DFT results

cubic Ca4Co (Pm-3m) was studied in PET-OMat-S (machine-learned potential), where its volume of the conventional unit cell equals 169.3 Å³ and its number of formula units Z equals 1.
orthorhombic Ba3HfTi2O9 (Pmm2) was studied in MACE-MPA-0 (machine-learned potential), where its conventional cell volume (15 atoms) equals 209.2 Å³.